Task: estimate the HSE06 result for the Y–Y complex (Y$_{Hf}$–Y$_{Hf}$) in zircon-type HfSiO$_4$.
Answer: E$_b$ (energy cost of separating the pair) for Y$_{Hf}^{0}$ + Y$_{Hf}^{0}$ -> (Y$_{Hf}$–Y$_{Hf}$)$^{0}$ 0.34 eV, E$_b$ (energy cost of separating the pair) for Y$_{Hf}^{-1}$ + Y$_{Hf}^{0}$ -> (Y$_{Hf}$–Y$_{Hf}$)$^{-1}$ 0.13 eV and E$_b$ (energy cost of separating the pair) for Y$_{Hf}^{-1}$ + Y$_{Hf}^{-1}$ -> (Y$_{Hf}$–Y$_{Hf}$)$^{-2}$ -0.35 eV

Task: estimate the Hartree-Fock result for SrAgPO$_4$ (Cmcm, orthorhombic).
Answer: average volume per atom 14.9 A^3/atom

Task: estimate the HSE06 result for InSn$_2$Te$_4$(110) surface (I$\bar{4}$2d, tetragonal) (thickness t = 11.1 Å) (remark: doubtful: it includes the strain energy of another functional's geometry).
Answer: surface formation energy 0.13 J m-2

Q: What does HSE06 give for Rb2LaScS4 (P2/m)?
A: The calculated smallest valence-to-conduction band separation at the same k-point is 2.97 eV and the calculated E$_g$^SOC is 2.95 eV.

Q: What does r2SCAN give for La$_2$Cu$_2$O$_5$ (Pbam, orthorhombic)?
A: The shear modulus G is 61.1 GPa, the Young's modulus E is 159 GPa, the Poisson's ratio ν is 0.30, the density is 7.22 g/cm^3, the B is 135 GPa and the A$_U$ is 0.66.

Task: estimate the r2SCAN + SOC result for electron transport in monoclinic HfO$_2$ (P2$_1$/c, monoclinic).
Answer: S (300 K, doping 1e+18 cm⁻³) -577 uV/K, S (300 K, doping 1e+19 cm⁻³) -380 uV/K, S (300 K, doping 1e+20 cm⁻³) -194 uV/K and S (300 K, doping 1e+21 cm⁻³) -67 uV/K

Task: estimate the r2SCAN result for MnPd3Ga2 (P2/m).
Answer: ω$_p$ 4.05 eV, √⟨v_F²⟩ 5.50 ×10⁵ m/s, figure of merit ρ$_{0λ}$ 17.4 ×10⁻¹⁶ Ω m², ħω_p,min 3.49 eV, plasma frequency along the direction where it is highest 4.36 eV and ρλ product along the best axis 15.0 ×10⁻¹⁶ Ω m²

Q: What does r2SCAN+rVV10 give for amorphous Ge$_{23}$In$_{17}$Se$_{60}$ (remark: a learned potential made the glass)?
A: The electronic contribution to the dielectric constant is 8.03 and the relative permittivity ε$_r$ (static) is 15.3.

Task: estimate the HSE06 result for PbMnNpO$_5$ (P$\bar{1}$, triclinic).
Answer: size of the largest magnetic moment inside any manganese atomic sphere 4.01 Bohr magnetons and size of the largest magnetic moment inside any neptunium atomic sphere 1.13 Bohr magnetons

Task: estimate the HSE06 result for CdHg$_4$SSe$_4$(100) surface (I$\bar{4}$m2, tetragonal) (thickness t = 4.3 Å).
Answer: surface electron affinity χ 3.94 eV

Task: estimate the r2SCAN+rVV10 result for KCeNpS$_4$ (Imma, orthorhombic).
Answer: calculated energy gap 0.00 eV

Task: estimate the r2SCAN+rVV10 result for C$_{16}$H$_{10}$Fe$_2$N$_2$O$_5$S (P$\bar{1}$, triclinic).
Answer: first-neighbor distance r(H–C) 1.08 angstrom, first-neighbor distance r(C–O) 1.15 angstrom, first-neighbor distance r(N–C) 1.34 angstrom, first-neighbor distance r(Fe–C) 1.74 angstrom and first-neighbor distance r(C–S) 1.81 angstrom